DFT results

Formula  Symmetry  Method  Valence spin splitting [meV]  Valence spin splitting coefficient α [eV Å]  Conduction spin splitting [meV]  Conduction spin splitting coefficient α [eV Å]
magnesium hafnium nitride MgHfN2  R-3m, No. 166  r2SCAN + spin-orbit coupling  0.00  0.00  0.00  0.00
C6H4Ag2N4  P21/c, No. 14  r2SCAN + spin-orbit coupling  0.00  0.00  0.00  0.00